First-principles data

Formula  Symmetry  Case  Functional  Result  experiment
Ba2TcH7  Cm, monoclinic  -  HISS+SOC  calculated direct gap E_g,dir 3.361 eV; hole eff. mass (directional harmonic avg.) 4.587 mₑ  -
Ga5Al3Se5S3  P3m1, trigonal  P = 4.5 GPa  HSE06+D3(BJ)  calculated direct gap E_g,dir 2.457 eV  -
chalcopyrite CuAlS2  I-42d, tetragonal  uniaxial strain ∥ [001]: +3%, transverse dimensions constant  r2SCAN+D3(BJ)  calculated direct gap E_g,dir 2.213 eV  unstrained CuAlS2 (chalcopyrite, I-42d): band gap 3.5 eV (direct)
CsNaZnS2  C2/c, monoclinic  -  r2SCAN+D3(BJ)  calculated direct gap E_g,dir 3.062 eV  -
FeGa3  P4_2/mnm, tetragonal  uniaxial strain ε = +1.5% along [100]  HLE17  calculated direct gap E_g,dir 0.835 eV  -
BaY2O4  Cmcm, orthorhombic  -  HSE12s  calculated direct gap E_g,dir 4.678 eV  -
Mg2Cd4S3Se3  P3m1, trigonal  (0001) in-plane biaxial strain of +2%  HSE06  calculated direct gap E_g,dir 2.080 eV  -
SrCaPBr  R3m, rhombohedral  -  DSH  calculated direct gap E_g,dir 2.909 eV  -